Computed values

At the WC level, the (10-11) surface plane of Ca₄Pt₃ in R-3m (8.3 Å film) shows a density of states within about 0.2 eV of the Fermi energy of 0.546 states/eV per atom.
At the rSCAN level, Y₂GaAl in P4/mmm shows a density of states within about 0.2 eV of the Fermi energy of 0.359 states/eV per atom and a mean carrier speed at the Fermi energy of 5.421 10⁵ m/s.
According to MS-B86bl, CuPd₅As in P4/mmm has a density of states within about 0.2 eV of the Fermi energy of 0.609 states/eV per atom.
According to DFT-r2SCAN, MnNi5 in P-62m has a density of states within about 0.2 eV of the Fermi energy of 0.956 states/eV per atom, a near-EF spin polarization of -68.91 % and a highest spin magnetic moment among all atomic sites of 3.601 μ_B.
According to DFT-r2SCAN, Ir3Pd2Cu in P-3m1 (at 3 GPa) has a density of states within about 0.2 eV of the Fermi energy of 1.285 states/eV per atom.
According to LDA (VWN), Ca₂AuB in R3m has a density of states within about 0.2 eV of the Fermi energy of 0.718 states/eV per atom and a mean carrier speed at the Fermi energy of 3.597 10⁵ m/s.
At the DFT (LDA) level, CuNiO₂ in C2/m (+1% biaxial strain in the (001) plane, other dimensions held) shows a density of states within about 0.2 eV of the Fermi energy of 0.366 states/eV per atom, a mean carrier speed at the Fermi energy of 2.315 10⁵ m/s, a near-EF spin polarization of 50.56 % and a highest spin magnetic moment among all atomic sites of 1.019 μ_B.
According to DFT (LDA), YFeO₃ (YFO) in R-3c (on the lattice of LaFeO3) has a density of states within about 0.2 eV of the Fermi energy of 0.760 states/eV per atom, a near-EF spin polarization of -63.38 % and a highest spin magnetic moment among all atomic sites of 2.186 μ_B.
At the DFT-PBEsol level, the (001) surface plane of AgZn₄ in I4/mmm (9.6 Å film) (remark: doubtful) shows a density of states within about 0.2 eV of the Fermi energy of 0.419 states/eV per atom.
According to WC, Rh (metallic rhodium) in I4/mmm has a density of states within about 0.2 eV of the Fermi energy of 1.508 states/eV per atom and a mean carrier speed at the Fermi energy of 5.213 10⁵ m/s.
At the DFT-PBEsol level, the (100) surface plane of RuNiCuAl₂ in I4mm (7.4 Å film) shows a density of states within about 0.2 eV of the Fermi energy of 0.595 states/eV per atom.
At the DFT-PBEsol level, CoGe (cobalt monogermanide) in Pnma (-2% biaxial strain in the (010) plane) shows a density of states within about 0.2 eV of the Fermi energy of 0.839 states/eV per atom, a strain energy per atom of 4.666 meV/atom and a mean in-plane stress σ∥ (positive = tensile) of -2.231 GPa.
According to DFT (LDA), Pt₂NiSi₂ in P3m1 has a density of states within about 0.2 eV of the Fermi energy of 0.671 states/eV per atom.
At the TM level, Hf₂GeN in P6₃/mmc (on the lattice of Ti2GeN) shows a density of states within about 0.2 eV of the Fermi energy of 0.284 states/eV per atom.
According to DFT-r2SCAN, A15 elemental iron (+1.2% biaxial strain in the (001) plane) has a density of states within about 0.2 eV of the Fermi energy of 0.773 states/eV per atom, a near-EF spin polarization of -69.15 %, a highest spin magnetic moment among all atomic sites of 2.850 μ_B, a strain energy per atom of 4.185 meV/atom and a mean in-plane stress σ∥ (positive = tensile) of 4.364 GPa. As measured, unstrained Fe (fcc, Fm-3m) has an ordered moment of 0.7 μB (for Fe, metastable fcc phase).
At the DFT-HSE06 level, La₃RuZn₂ in P4/mmm (-2.4% biaxial strain in the (001) plane, other dimensions held) shows a density of states within about 0.2 eV of the Fermi energy of 0.834 states/eV per atom, a strain energy per atom of 11.48 meV/atom and a mean in-plane stress σ∥ (positive = tensile) of -3.245 GPa.